Calculated properties

Compound; Space group; Case; Method; Result
NiMnCr2O6; R3; -; r2SCAN+U; formation energy per atom -1.99 eV atom⁻¹
CdTe; -; H–In complex (H(i)–In(Cd)); r²SCAN; "association energy (In(Cd)^{•} + H(i)^{•} -> (In(Cd)–H(i))^{••}, positive = bound) -0.37 eV; association energy (In(Cd)^{•} + H(i)′ -> (In(Cd)–H(i))^{×}, positive = bound) 0.75 eV"